AlIn₃S₂Se₄ (space group Cm), on the lattice of AlGa3S2Se4 | HSE | average distance from the In site to its 4 nearest neighbors: 2.535 Å
InAl3P3As (space group Pm) | HSE | average distance from the In site to its 4 nearest neighbors: 2.544 Å